1. KNa$_{2}$P$_{3}$O$_{9}$ (P$\bar{1}$, no. 2), missing potassium atom, in the growth limit that most favours this defect: r²SCAN with HSE06 band edges (remark: further charges may be stable) formation energy at the VBM for charge state 0 1.08 eV, formation energy at the VBM for charge state -1 3.00 eV